Computed values

Al2GeS (space group I-42d, No. 122) was studied in AFQMC on cohesion (with the RPA's size correction), where its auxiliary-field QMC cohesive energy E_coh equals 4.08 eV atom⁻¹ and its correlation fraction of the cohesive energy (E_coh^corr/E_coh) equals 38 %.